Simulation summary

scandium indium oxide (Sc₂In₄O₉) [P3̄c1, No. 165] / HSE06, on the structure from r2SCANh / electronic contribution to the relative permittivity at the HSE06 level 4.05
Sn₈Si₄TeSe₅S₁₀ [P1, No. 1] / HSE06, on the structure from r2SCAN+rVV10 / electronic contribution to the relative permittivity at the HSE06 level 7.84